Calculated properties

We ran r2SCAN+D3(BJ) on LiTaIrAl (F-43m, no. 216) (+4.5% equibiaxial strain in (001)) (remark: doubtful) and found that its mean electronic relative permittivity is 19.59 and its long-wavelength refractive index (mean over directions) is 4.426.
We ran DFT (r2SCAN) on Sr3La3P3TeSe2 (Cm, no. 8) and found that its mean electronic relative permittivity is 7.464 and its long-wavelength refractive index (mean over directions) is 2.732.
When PbCd3Se4 (I-42m, no. 121) is calculated with DFT (r2SCAN), the mean electronic relative permittivity is 6.585 and the long-wavelength refractive index (mean over directions) is 2.566.
We ran DFT (PBEsol) on BeCd2Se3 (Cc, no. 9) (remark: doubtful) and found that its mean electronic relative permittivity is 7.283 and its long-wavelength refractive index (mean over directions) is 2.699.
When RbZn2BO3Cl2 (R32, no. 155) (P = 6 GPa) is calculated with DFT (r2SCAN), the mean electronic relative permittivity is 2.675, the long-wavelength refractive index (mean over directions) is 1.635 and the birefringence (extraordinary less ordinary index) is -0.044.
When K2AgSbO4 (I-4, no. 82) (+2% equibiaxial strain in (001)) is calculated with AM05 (remark: doubtful), the mean electronic relative permittivity is 3.611 and the long-wavelength refractive index (mean over directions) is 1.900.
When Cs2TeCl4Br2 (I4/mmm, no. 139) is calculated with DFT (LDA), the mean electronic relative permittivity is 3.564, the long-wavelength refractive index (mean over directions) is 1.888 and the birefringence (extraordinary less ordinary index) is 0.095.
When BeAg2GeSe4 (I-4) is calculated with DFT (PBEsol) (remark: doubtful), the mean electronic relative permittivity is 10.54 and the long-wavelength refractive index (mean over directions) is 3.246.
We ran DFT (PBEsol) on AuGeAs (R3m) (remark: doubtful) and found that its mean electronic relative permittivity is 14.05 and its long-wavelength refractive index (mean over directions) is 3.749.